DFT results

crystal & symmetry & system & theory & remark & result \\
\hline
monoclinic CuAlTeS & Cc, #9 & Vac$_{S}$ center & r2SCAN with HSE06 band edges & - & zero phonon line (hole capture at charge -1) 1.42 eV; relaxation energy (hole capture at charge -1) 0.17 eV; mean phonon energy (hole capture at charge -1) 28 meV; lower bound on the Huang Rhys factor (hole capture at charge -1) 6.2; classical barrier to nonradiative capture (hole capture at charge -1) 2.25 eV; emission peak if radiative (hole capture at charge -1) 1.24 eV \\
monoclinic C$_{10}$H$_{14}$Cl$_2$N$_4$O$_7$P$_2$ & C2/c, #15 & Vac$_{C}$ center, Wyckoff position 8f (0.12, 0.17, 0.4) & r2SCAN+rVV10 with HSE06 band edges & further charges may be stable & zero phonon line (hole capture at charge -1) 2.50 eV; relaxation energy (hole capture at charge -1) 0.66 eV; mean phonon energy (hole capture at charge -1) 144 meV; classical barrier to nonradiative capture (hole capture at charge -1) 1.29 eV; emission peak if radiative (hole capture at charge -1) 1.84 eV; emission width at 300 K (hole capture at charge -1) 0.73 eV \\
monoclinic La$_2$YRhO$_6$ & P2$_1$/c, #14 & Vac$_{O}$ center, 4e site (0.15, 0.04, 0.26) & r2SCAN with HSE06 band edges & further charges may be stable & zero phonon line (electron capture at charge +1) 2.34 eV; relaxation energy (electron capture at charge +1) 0.82 eV; mean phonon energy (electron capture at charge +1) 42 meV; lower bound on the Huang Rhys factor (electron capture at charge +1) 19.4; classical barrier to nonradiative capture (electron capture at charge +1) 0.71 eV; emission peak if radiative (electron capture at charge +1) 1.52 eV \\
molybdenite (molybdenum(IV) sulfide) & P6$_3$/mmc, #194 & Al$_{i}$ center & HSE & further charges may be stable & zero phonon line (electron capture at charge +2) 0.99 eV; relaxation energy (electron capture at charge +2) 0.03 eV; emission peak if radiative (electron capture at charge +2) 0.96 eV; emission width at 300 K (electron capture at charge +2) 0.09 eV \\
orthorhombic GeAsSe & Pnna, #52 & Sb$_{Se}$ center & r2SCAN+rVV10 with HSE06 band edges & - & zero phonon line (hole capture at charge -1) 1.34 eV; relaxation energy (hole capture at charge -1) 0.13 eV; mean phonon energy (hole capture at charge -1) 24 meV; lower bound on the Huang Rhys factor (hole capture at charge -1) 5.4; classical barrier to nonradiative capture (hole capture at charge -1) 2.79 eV; emission peak if radiative (hole capture at charge -1) 1.21 eV \\
tetragonal Ga$_2$SbP & I$\bar{4}$2d, #122 & Sb$_{Ga}$ center & r2SCAN with HSE06 band edges & further charges may be stable & zero phonon line (electron capture at charge +1) 0.82 eV; relaxation energy (electron capture at charge +1) 0.22 eV; mean phonon energy (electron capture at charge +1) 27 meV; classical barrier to nonradiative capture (electron capture at charge +1) 0.41 eV; emission peak if radiative (electron capture at charge +1) 0.60 eV; emission width at 300 K (electron capture at charge +1) 0.26 eV \\
orthorhombic Ba$_2$AlSbSe$_5$ & Cmc2$_1$, #36 & Vac$_{Se}$ center, Wyckoff position 4a (0, 0.29, 0.01) & r2SCAN+rVV10 with HSE06 band edges & further charges may be stable & zero phonon line (electron capture at charge +1) 0.99 eV; relaxation energy (electron capture at charge +1) 0.58 eV; mean phonon energy (electron capture at charge +1) 16 meV; lower bound on the Huang Rhys factor (electron capture at charge +1) 36.2; classical barrier to nonradiative capture (electron capture at charge +1) 0.07 eV; emission peak if radiative (electron capture at charge +1) 0.41 eV \\
rhombohedral bismuth(III) telluride & - & Te$_{Bi}$ center & r2SCAN+rVV10 with HSE06 band edges & - & zero phonon line (electron capture at charge 0) 0.49 eV; relaxation energy (electron capture at charge 0) 0.40 eV; mean phonon energy (electron capture at charge 0) 6 meV; lower bound on the Huang Rhys factor (electron capture at charge 0) 61.3; classical barrier to nonradiative capture (electron capture at charge 0) 0.01 eV \\
Cs2RbInP2 & Ibam & In vacancy & r2SCAN+rVV10 with HSE06 band edges & - & zero phonon line (hole capture at charge -2) 0.97 eV; relaxation energy (hole capture at charge -2) 0.21 eV; emission peak if radiative (hole capture at charge -2) 0.76 eV; emission width at 300 K (hole capture at charge -2) 0.25 eV \\
β-selenium(IV) oxide & - & H$_{i}$ center & r2SCAN+rVV10 with HSE06 band edges & The perfect crystal gains by a distortion that a defect or a carrier set off in another calculation, so it is probably unstable at 0 K, and these numbers are for the undistorted form & zero phonon line (hole capture at charge 0) 3.23 eV; relaxation energy (hole capture at charge 0) 1.66 eV; mean phonon energy (hole capture at charge 0) 40 meV; lower bound on the Huang Rhys factor (hole capture at charge 0) 41.2; classical barrier to nonradiative capture (hole capture at charge 0) 0.37 eV; emission peak if radiative (hole capture at charge 0) 1.57 eV \\
monoclinic GeSb$_4$S$_7$ & P2$_1$/m, #11 & Te$_{Sb}$ center, 2e site (0.42, 0.25, 0.88) & r2SCAN+rVV10 with HSE06 band edges & - & zero phonon line (hole capture at charge -1) 1.04 eV; relaxation energy (hole capture at charge -1) 0.72 eV; mean phonon energy (hole capture at charge -1) 12 meV; lower bound on the Huang Rhys factor (hole capture at charge -1) 59.3; classical barrier to nonradiative capture (hole capture at charge -1) 0.04 eV \\